Crystal & Space group & Theory & Result \\
\hline
CaGeS₃O₁₂ & No. 161 & r2SCAN meta-GGA & mean on-site interatomic force constant (IFC) for Ca 146 N/m; mean on-site interatomic force constant (IFC) for Ge 387 N/m; mean on-site interatomic force constant (IFC) for S 1260 N/m; mean on-site interatomic force constant (IFC) for O 385 N/m \\
C14 ZrAl2 & P63/mmc & r2SCAN meta-GGA & mean on-site interatomic force constant (IFC) for Zr 156 N/m; mean on-site interatomic force constant (IFC) for Al 137 N/m \\